Simulation summary

compound, space group, method, remark, result
NbSn2Se2Te4, "P3m1, trigonal", r2SCAN+rVV10, -, volume 28 Å³/atom
ZnBeTe2, "P-4m2, tetragonal", DFT (r2SCAN), -, refractive indices for light polarised (across c) 2.707; refractive indices for light polarised (along c) 2.723
Zr3Se4Te2, P-3m1, hybrid DFT (HSE06), doubtful: it includes the strain energy of another functional's geometry, formation energy -1.4 eV/atom
Ta2IrAu, "P4/mmm, tetragonal", DFT (r2SCAN), -, states at Fermi level with spin-orbit coupling 0.72 per eV per atom